DFT results

formula, symmetry, functional, remark, result
Rb2HgS2, No. 72, DFT-r2SCAN, -, cell volume V 648.6 Å³; number of formula units Z 4; volume per atom 32.43 Å³
Zr3CoP2, No. 62, DFT-r2SCAN, -, unit-cell volume 401.0 Å³; number of atoms in the cell 24; volume per atom 16.71 Å³
Hg3ZnS2Se2, I4/mmm, DFT-PBE, -, unit-cell volume (16 atoms) 353.9 Å³
SrPbN2, No. 122, PET-OMat-S+D3(BJ) (machine-learned potential), -, volume of the conventional unit cell 294.2 Å³; number of formula units Z 4
Bi3SbS6, No. 26, r²SCAN+D4, -, unit cell volume (20 atoms) 504.6 Å³
ZrNb5C4, C2/m, DFT-r2SCAN, -, unit cell volume (20 atoms) 270.0 Å³; volume per atom 13.50 Å³
Mo7Al, Cmmm, PET-OMat-S (machine-learned potential), -, unit cell volume (Z = 2) 249.7 Å³
ScCu2, No. 139, DFT (LDA), -, volume of the unit cell 83.47 Å³; number of atoms in the cell 6; volume per atom 13.91 Å³
TiP (titanium monophosphide), No. 194, DFT-r2SCAN, -, volume of the conventional unit cell 123.8 Å³; number of atoms in the cell 8; volume per atom 15.47 Å³
Sr2PbO4 (strontium orthoplumbate), No. 64, TM, -, unit-cell volume (28 atoms) 456.1 Å³
ilmenite TiFeO3, R-3, PET-OMat-S (machine-learned potential), -, volume of the conventional unit cell (hexagonal axes) 327.7 Å³; number of atoms in the cell 30
HgIn2Se4, I-42m, r²SCAN+rVV10, -, volume of the conventional unit cell (Z = 2) 396.1 Å³
SrPd, Pnma, DFT-r2SCAN, -, volume of the conventional unit cell 217.4 Å³; number of atoms in the cell 8
Si5S6, C2/m, DFT-PBEsol, -, cell volume V 372.2 Å³; number of atoms in the cell 22; volume per atom 16.92 Å³
Ca2In, No. 36, MACE-MPA-0 (machine-learned potential), doubtful: it relaxed to a cell whose proportions differ from the given one's by over 8%, cell volume 408.9 Å³; number of atoms in the cell 12
Y2ZrInN, No. 123, rev-vdW-DF2, -, volume of the unit cell (Z = 1) 102.9 Å³
Ti2CoVSi2, No. 160, DFT-r2SCAN, -, "unit cell volume (hexagonal axes, Z = 3) 257.4 Å³; volume per atom 14.30 Å³"
Ti3InC2, No. 194, PET-MAD-S 1.6 (machine-learned potential), -, cell volume V 161.8 Å³; number of atoms in the cell 12
anti-Ruddlesden–Popper Ca4As2O, I4/mmm, DFT-r2SCAN, -, unit-cell volume 318.5 Å³; number of atoms in the cell 14
RaSrSTe, No. 160, DFT-r2SCAN, -, "volume of the conventional unit cell (hexagonal axes, 12 atoms) 442.5 Å³; volume per atom 36.87 Å³"
P2O2Te, I4/mmm, DFT-PBEsol, -, cell volume (10 atoms) 137.9 Å³
SrCaPd2O6, No. 38, DFT-r2SCAN, -, unit cell volume 236.0 Å³; number of formula units Z 2; volume per atom 11.80 Å³
MgRh6Ga5, No. 71, DFT-r2SCAN, -, conventional cell volume (24 atoms) 326.9 Å³
Bi4PO4Br, No. 12, SevenNet-0 (machine-learned potential), -, unit cell volume (Z = 2) 379.7 Å³
Fe7Mn, No. 187, MEAM (force field), -, unit cell volume 94.65 Å³; number of atoms in the cell 8; volume per atom 11.83 Å³
NbWTe4, Pmn21, PBE+D3(BJ), -, cell volume V 296.2 Å³; number of formula units Z 2; volume per atom 24.68 Å³
MnFe3N, Pm-3m, DFT-r2SCAN, -, unit cell volume 56.10 Å³; number of formula units Z 1
AlTaSe2S2, No. 2, rev-vdW-DF2, -, unit-cell volume (Z = 2) 260.7 Å³; volume per atom 21.72 Å³
W2RuB2, No. 71, DFT-r2SCAN, -, cell volume V (Z = 2) 111.4 Å³
MgGe2, Cmcm, DFT-r2SCAN, -, cell volume 231.1 Å³; number of formula units Z 4; volume per atom 19.26 Å³
Cs3Mo12O36(AsO4), I23, r²SCAN+U, -, unit cell volume 1767 Å³; number of formula units Z 2; volume per atom 15.78 Å³
YRu4Sn6, No. 121, DFT-r2SCAN, -, cell volume V 462.0 Å³; number of formula units Z 2